## tetragonal AgGdSe₂ [No. 109], external pressure of 1.5 GPa
MS0 results
magnetic moment: 1.75 μ_B/atom

## orthorhombic CoIn₂O₈Te [No. 65]
r2SCAN+U results
magnetic moment: 0.00 μ_B/atom

## cubic F₂Sr [No. 225]
r2SCAN+rVV10 results
magnetic moment: 0.00 μ_B/atom

## orthorhombic Ag₃Ni₃Ru₂ [No. 25]
DFT-HSE06 results
magnetic moment: 0.87 μ_B/atom

## BaN2F [Pmmn]
DFT-r2SCAN results
magnetic moment: 0.25 μ_B/atom

## monoclinic O₂Zr
DFT-r2SCAN results
magnetic moment: 0.00 μ_B/atom

## cubic BAs [F-43m]
DFT-HSE06 results
magnetic moment: 0.00 μ_B/atom

## triclinic GaO₆Ti₃ [No. 1]
r2SCAN+U results
remark: the magnetic order is undecided
magnetic moment: 0.10 μ_B/atom

## monoclinic Al₂FeNiS₅ [No. 5]
r2SCAN+rVV10 results
magnetic moment: 0.00 μ_B/atom

## monoclinic Co₄La₁₅Li₄O₃₂Sr [No. 5]
r2SCAN+U results
magnetic moment: 0.00 μ_B/atom

## warwickite-type BInMgO₄
r2SCAN+rVV10 results
magnetic moment: 0.00 μ_B/atom

## Sc6Bi5Te [C2/m]
DFT-r2SCAN results
magnetic moment: 0.00 μ_B/atom

## CoSnO3 [R3c]
DFT-r2SCAN results
magnetic moment: 0.00 μ_B/atom

## monoclinic CaO₆PaSr₂ [No. 14]
DFT-r2SCAN results
magnetic moment: 0.10 μ_B/atom

## trigonal Mn₃PdPt₂ [No. 156]
DFT (LDA) results
remark: not the ground state
magnetic moment: 1.86 μ_B/atom

## tetragonal Cl₂MnO₂Sr₂ [No. 139], +1.6% [001] uniaxial strain
DFT (LDA) results
magnetic moment: 0.62 μ_B/atom